Computed values

Compound & Space group & Method & Result \\
\hline
PbAlCl5 & C2/c, monoclinic & r2SCAN+rVV10 & hole mass (along c) 0.25 m_e; hole mass (normal to the bc plane) 2.5 m_e; hole mass (along b) 17 m_e \\
Ti2VCl6 & C2/m & r2SCAN+U+rVV10 & hole mass (along b) 6.5 m_e \\
Pb4EuSb3O13 & Cm, monoclinic & r²SCAN & hole mass (along a) 2.2 m_e; hole mass (along b) 4.8 m_e \\
ZnSnP2O7 & P-1, triclinic & r²SCAN & hole mass (at 3° from c) 0.83 m_e; hole mass (at 4° from b) 4.8 m_e; hole mass (at 4° from the normal to the bc plane) 15 m_e \\
Ac5Bi2O10Cl & C2/m & r²SCAN & hole mass (at 7° from [10−1]) 1.5 m_e; hole mass (along b) 4.6 m_e; hole mass (at 14° from [101]) 6.4 m_e \\
Tl2CdMnCl6 & R-3, rhombohedral & r2SCAN+U+rVV10 & hole mass (in the ab plane) 0.86 m_e; hole mass (along c) 0.82 m_e \\
C10H13NO & P21, monoclinic & r2SCAN+rVV10 & hole mass (along a) 5.5 m_e; hole mass (along b) 26 m_e \\
Cu2SiTe3 & Cc, monoclinic & r2SCAN+rVV10 & hole mass (at 3° from the normal to the ab plane) 0.11 m_e; hole mass (along b) 0.98 m_e; hole mass (at 3° from a) 1.5 m_e \\
barium trisulfide & P21212, orthorhombic & r2SCAN+rVV10 & hole mass (along b) 1.5 m_e; hole mass (along c) 1.7 m_e; hole mass (along a) 4.0 m_e \\
BaCeGeO5 & C2/c, monoclinic & r²SCAN & hole mass (at 2° from c) 0.79 m_e; hole mass (along b) 20 m_e; hole mass (at 2° from the normal to the bc plane) 31 m_e \\
Fr2PbI2Cl2 & I4/mmm, tetragonal & r2SCAN+rVV10 & hole mass (in the ab plane) 0.43 m_e \\
ordered Sr1.5Ca0.5NCl & Cm, monoclinic & r²SCAN & hole mass (along b) 9.8 m_e; hole mass (at 3° from c) 10 m_e \\
RbTbCdTe3 & Cmcm & r2SCAN+rVV10 & hole mass (along a) 0.20 m_e; hole mass (along c) 1.3 m_e; hole mass (along b) 1.8 m_e \\
FeAsO2Cl & P21/m, monoclinic & r2SCAN+U & hole mass (at 13° from [101]) 1.3 m_e; hole mass (at 3° from [10−1]) 2.5 m_e; hole mass (along b) 6.7 m_e \\
Pb2V5O12 & P2/c, monoclinic & r2SCAN+U & hole mass (at 5° from the normal to the bc plane) 5.0 m_e; hole mass (along b) 9.8 m_e; hole mass (at 5° from c) 14 m_e \\
hexagonal BaTcO3 & - & r²SCAN & hole mass (in the ab plane) 3.9 m_e; hole mass (along c) 4.2 m_e \\
Na4FeAl3O8 & P1 & r2SCAN+U & hole mass (at 12° from [1−10]) 12 m_e; hole mass (at 12° from [110]) 14 m_e \\
K3La2PuS6 & C2/m, monoclinic & r2SCAN+rVV10 & hole mass (along a) 44 m_e \\
CdHF3 & P21/c, monoclinic & r²SCAN & hole mass (at 22° from the normal to the bc plane) 8.7 m_e; hole mass (along b) 11 m_e; hole mass (at 3° from [10−1]) 20 m_e \\
Mg10Si3O14(OH)4 & Pnnm & r²SCAN & hole mass (along c) 4.8 m_e; hole mass (along b) 5.3 m_e; hole mass (along a) 8.2 m_e \\
C18H14O3 & P-1, triclinic & r2SCAN+rVV10 & hole mass (at 8° from [01−1]) 4.4 m_e; hole mass (at 19° from [011]) 10 m_e; hole mass (at 11° from a) 32 m_e \\
Ca2MnTiO6 & I4/m, tetragonal & r2SCAN+U & hole mass (in the ab plane) 3.2 m_e; hole mass (along c) 1.1 m_e \\
NaCuUS3 & Cmcm, orthorhombic & r²SCAN & hole mass (along c) 3.9 m_e; hole mass (along a) 7.2 m_e; hole mass (along b) 42 m_e \\
Ca2InAlS5 & Cmc21, orthorhombic & r²SCAN & hole mass (along c) 0.85 m_e; hole mass (along a) 2.4 m_e; hole mass (along b) 5.9 m_e \\